Computed values

At the PBEsol+DMFT level, V6RuPd in Pm-3, cubic shows a largest lasting moment of a d shell in the paramagnet of 0.206 μB, a largest instantaneous moment of a d shell of 1.904 μB and a mass enhancement of the quasiparticles of 1.293.
According to PBEsol+DMFT, ZrSc3Fe2Pd2 in I4mm, tetragonal has a largest lasting moment of a d shell in the paramagnet of 0.265 μB, a largest instantaneous moment of a d shell of 1.697 μB and a mass enhancement of the quasiparticles of 1.280.
At the PBEsol+DMFT level, CsCl-type MnPd (remark: not the ground state) shows a largest lasting moment of a d shell in the paramagnet of 3.980 μB and a largest instantaneous moment of a d shell of 4.056 μB.
At the PBEsol+DMFT level, Nb4SiC2P in P-6m2, hexagonal shows a largest lasting moment of a d shell in the paramagnet of 0.000 μB and a largest instantaneous moment of a d shell of 1.688 μB.
At the PBEsol+DMFT level, KRhSe2 in R3m, rhombohedral shows a largest lasting moment of a d shell in the paramagnet of 0.028 μB and a largest instantaneous moment of a d shell of 1.166 μB.
According to PBEsol+DMFT, Cr3Si-type Mo3Sn has a largest lasting moment of a d shell in the paramagnet of 0.070 μB, a largest instantaneous moment of a d shell of 1.767 μB and a mass enhancement of the quasiparticles of 1.120.
According to PBEsol+DMFT, BaNb5O8 in P4/m, tetragonal ((001) in-plane biaxial strain of +0.75%) has a largest lasting moment of a d shell in the paramagnet of 0.074 μB, a largest instantaneous moment of a d shell of 1.541 μB and a mass enhancement of the quasiparticles of 1.106.
According to PBEsol+DMFT, FePtRhGe in F-43m, cubic has a largest lasting moment of a d shell in the paramagnet of 2.682 μB and a largest instantaneous moment of a d shell of 2.824 μB.
At the PBEsol+DMFT level, a Ni(Nb) center in M-yttrium orthoniobate (site fraction 1/4) shows a largest lasting moment of a d shell in the paramagnet of 0.517 μB and a largest instantaneous moment of a d shell of 1.346 μB.
According to PBEsol+DMFT, CoPt2Ni9 in P-3m1, trigonal ((0001) in-plane biaxial strain of +1%) has a largest lasting moment of a d shell in the paramagnet of 1.625 μB, a largest instantaneous moment of a d shell of 1.890 μB and a mass enhancement of the quasiparticles of 3.014.
According to PBEsol+DMFT, CoPd5 in R32, rhombohedral has a largest lasting moment of a d shell in the paramagnet of 1.932 μB and a largest instantaneous moment of a d shell of 2.054 μB.
At the PBEsol+DMFT level, Pd3AuSb8 in R-3, rhombohedral shows a largest lasting moment of a d shell in the paramagnet of 0.020 μB, a largest instantaneous moment of a d shell of 0.780 μB and a mass enhancement of the quasiparticles of 1.007.
At the PBEsol+DMFT level, Hf2NbC3 in P-3m1, trigonal (-0.8% axial strain in the [0001] direction) shows a largest lasting moment of a d shell in the paramagnet of 0.073 μB, a largest instantaneous moment of a d shell of 1.646 μB and a mass enhancement of the quasiparticles of 1.032.
According to PBEsol+DMFT, β-manganese(II) pyrovanadate has a largest lasting moment of a d shell in the paramagnet of 4.816 μB and a largest instantaneous moment of a d shell of 4.836 μB.
According to PBEsol+DMFT, a Vac(Mn)^{0} center in WMn2Pt9 in P4/mmm, tetragonal (supercell of 24 atoms) has a largest lasting moment of a d shell in the paramagnet of 4.185 μB and a largest instantaneous moment of a d shell of 4.264 μB.
According to PBEsol+DMFT, Ta2PtTi3 in R-3m, rhombohedral has a largest lasting moment of a d shell in the paramagnet of 0.085 μB, a largest instantaneous moment of a d shell of 1.614 μB and a mass enhancement of the quasiparticles of 1.093.